First-principles data

When ZnSiSb2 [No. 122] (temperature: 300) is calculated with r²SCAN+rVV10, the lattice thermal conductivity in its best direction at 300 K by the Boltzmann equation in r2SCAN is 21.87 W/(m K), the mean lattice thermal conductivity with one isotope of each element at 300 K by the Boltzmann equation in r2SCAN is 22.00 W/(m K), the share of the heat-carrying phonons' scattering that is by four-phonon collisions at 300 K by the Boltzmann equation in r2SCAN is 14.7 %, the free path beyond which half of the heat is carried at 300 K by the Boltzmann equation in r2SCAN is 444.4 nm, the lattice thermal conductivity along a at 300 K by the Boltzmann equation in r2SCAN is 21.87 W/(m K) and the lattice thermal conductivity along b at 300 K by the Boltzmann equation in r2SCAN is 21.87 W/(m K).

When X2-Lu2SiO5 is calculated with DFT-r2SCAN, the lattice thermal conductivity in its best direction at 300 K by the Boltzmann equation in r2SCAN is 3.71 W/(m K).

We ran DFT-r2SCAN on calcite-type AlBO3 (temperature: 300, grain: 20) and found that its lattice thermal conductivity in its best direction at 300 K by the Boltzmann equation in r2SCAN is 45.23 W/(m K), its mean lattice thermal conductivity with one isotope of each element at 300 K by the Boltzmann equation in r2SCAN is 44.97 W/(m K), its share of the heat-carrying phonons' scattering that is by four-phonon collisions at 300 K by the Boltzmann equation in r2SCAN is 3.3 %, its free path beyond which half of the heat is carried at 300 K by the Boltzmann equation in r2SCAN is 36.5 nm, its lattice thermal conductivity along a at 300 K by the Boltzmann equation in r2SCAN is 45.23 W/(m K) and its lattice thermal conductivity along b at 300 K by the Boltzmann equation in r2SCAN is 45.23 W/(m K).

We ran DFT-r2SCAN on Cu2ZnSiSe3S [No. 8] and found that its lattice thermal conductivity in its best direction at 300 K by the Boltzmann equation in r2SCAN is 5.44 W/(m K).